MgAuAl4 (space group C2/m) by EAM (force field) => lowest zone-centre optic mode frequency (negative when imaginary) 52.14 cm-1
tetragonal PbSnSe2 (space group P4/nmm), (100) face, 8.7 Å thick by PBEsol => surface energy 0.33 J m-2
trigonal Cs2UCl6 (cesium hexachlorouranate(IV)) (space group P-3m1) by r2SCAN+U => C11 27.0 GPa, C12 10.0 GPa, C13 7.9 GPa, C33 21.8 GPa, C44 5.6 GPa, C14 -0.4 GPa
AgInC4N4 (space group P-43m) by PET-OMat-S (machine-learned potential) => lowest zone-centre optic mode frequency (negative when imaginary) 44.40 cm-1
Sr2Pd6InGe (space group C2/m) by r2SCAN => C44 31.7 GPa, C55 27.1 GPa, C66 34.5 GPa, C15 -11.4 GPa, C25 -19.0 GPa, C35 -15.8 GPa
triclinic AgCu2NiCl6 (space group P-1) by r2SCAN+U => saturation magnetic polarisation J_s 0.056 T, spin polarization at the Fermi level 100 %
SrCaOTe (space group P63mc) by r2SCAN => electron band mass 0.38 m_e
triclinic NaMg2V3O10 (space group P-1) by r2SCAN shifted to the HSE06 gap => photon energy at which the direct absorption coefficient reaches 1 μm⁻¹ 4.53 eV, calculated E_onset − E_g 0.09 eV, photon energy at which the direct absorption coefficient reaches 10 μm⁻¹ 4.84 eV, α_dir(589 nm) 0.00 per μm, ideal PCE at 0.5 μm absorber thickness (direct transitions only) 0.0 %
Zn2Si2SbAs3 (space group C2), interstitial H, in the growth that favours it most by r2SCAN with HSE06 band edges => E_form (E_F at midgap) 1.65 eV
trigonal RbTlPbF6 (space group P312) by r2SCAN => per-atom electron population of the occupied Rb(4p) states 6.0, rubidium 4p band centre (filled states only, valence band top at zero) -7.78 eV, per-atom electron population of the occupied Tl(6s) states 0.7, thallium 6s band centre (filled states only, valence band top at zero) -5.25 eV, per-atom electron population of the occupied Tl(6p) states 0.5, thallium 6p band centre (filled states only, valence band top at zero) -3.31 eV
tetragonal YbCr2Si2 (space group I4/mmm) by r2SCAN => mean imaginary dielectric constant ε₂ due to interband transitions at wavelengths of 800 to 2500 nm 21
YLuV2O8 (space group I-4) by PET-OMat-S (machine-learned potential) => K_0 144 GPa